Calculated properties

compound, symmetry, functional, remark, result
Cr3ReSi4, #146, DFT (PBEsol), -, unit cell volume (hexagonal axes) 294.9 Å³; number of atoms in the cell 24; volume per atom 12.29 Å³
fergusonite LaNbO4, C2/c, HSEsol, -, conventional cell volume 322.3 Å³; number of atoms in the cell 24
CLu5N4, #87, r2SCAN meta-GGA, -, unit cell volume (20 atoms) 269.8 Å³
Pd2CoNiO4, C2/m, PET-OMat-S (machine-learned potential), -, unit cell volume (Z = 2) 175.1 Å³
MnTaO2F4, P1, r2SCAN+U, -, unit cell volume 111.9 Å³; number of formula units Z 1; volume per atom 13.99 Å³
Cu2Se2SiTe2Zn, #1, r2SCAN+rVV10, -, conventional cell volume (Z = 1) 187.5 Å³; volume per atom 23.44 Å³
Au4Li12O11S, #38, PET-MAD-S 1.6 (machine-learned potential), -, cell volume V (Z = 2) 627.0 Å³; volume per atom 11.20 Å³
BiNa3Nb2O9, #164, HSE06 hybrid DFT, -, cell volume 189.4 Å³; number of atoms in the cell 15
Cr2CuPt3, #123, PET-OMat-S (machine-learned potential), -, unit-cell volume 81.74 Å³; number of atoms in the cell 6
GeNiSiZr2, #12, vdW-DF3-opt2, -, volume of the conventional unit cell 325.6 Å³; number of formula units Z 4; volume per atom 16.28 Å³
Al2Pt2Sr, #129, r2SCAN meta-GGA, -, volume of the conventional unit cell 197.4 Å³; number of formula units Z 2; volume per atom 19.74 Å³
Al3Ni2Pd, #123, MACE-MPA-0 (machine-learned potential), -, unit cell volume 76.69 Å³; number of formula units Z 1; volume per atom 12.78 Å³
HgTi, #129, rMS-RPBEl, -, cell volume 76.21 Å³; number of formula units Z 2
A-lanthanum(III) oxide, -, "r2SCAN, at 300 K with vibrations", -, unit cell volume 83.35 Å³; number of atoms in the cell 5
CdAs2, I4122, DFT (PBEsol), -, unit cell volume 295.9 Å³; number of atoms in the cell 12
Sr3ZnNb2O9, P-3m1, r2SCAN meta-GGA, -, unit cell volume 194.1 Å³; number of atoms in the cell 15
cotunnite-type tin(II) chloride, #62, B3LYP, it relaxed far from the starting structure, cell volume V 424.3 Å³; number of formula units Z 4
Hg2O8Te2W, #15, HSE06 hybrid DFT, -, volume of the unit cell 1286 Å³; number of formula units Z 4; volume per atom 24.74 Å³
CuNiPd2Sn4, #12, HSE06 hybrid DFT, -, unit-cell volume 302.9 Å³; number of formula units Z 2
OTe3Zn4, #215, optB88-vdW, -, unit-cell volume 196.1 Å³; number of formula units Z 1; volume per atom 24.51 Å³
CdMgO6Sn2, #146, DFT (PBE), -, conventional cell volume (hexagonal axes) 376.5 Å³; number of formula units Z 3
Cu2GeMgTe4, #82, r2SCAN+rVV10, -, unit cell volume (16 atoms) 448.5 Å³
MgMoF6, P-31c, r2SCAN+U, -, unit-cell volume 202.9 Å³; number of atoms in the cell 16; volume per atom 12.68 Å³
CaLi2O4Ti, #31, r2SCAN meta-GGA, -, cell volume V 188.6 Å³; number of formula units Z 2